Q: What does r²SCAN give for aluminum thiophosphate (AlPS₄) (P4̄2c)?
A: The powder SHG coefficient is 6.25 pm/V, the largest second-harmonic generation d coefficient for all-parallel polarisations is 8.54 pm/V and the nonlinear optical Miller delta δM is 0.202 pm/V.

Task: estimate the r²SCAN result for GaSr₃Na₃P₄ (P6₃mc).
Answer: powder SHG coefficient 13.0 pm/V, largest second-harmonic generation d coefficient for all-parallel polarisations 19.9 pm/V and nonlinear optical Miller delta δM 0.073 pm/V

Task: estimate the r²SCAN result for C₅H₉N₂O₈Y (C222₁).
Answer: powder SHG coefficient 0.25 pm/V, largest second-harmonic generation d coefficient for all-parallel polarisations 0.34 pm/V and nonlinear optical Miller delta δM 0.076 pm/V

Task: estimate the r²SCAN result for Rb2LiPO4 (Cmc21).
Answer: powder SHG coefficient 0.70 pm/V, largest second-harmonic generation d coefficient for all-parallel polarisations 1.03 pm/V and nonlinear optical Miller delta δM 0.235 pm/V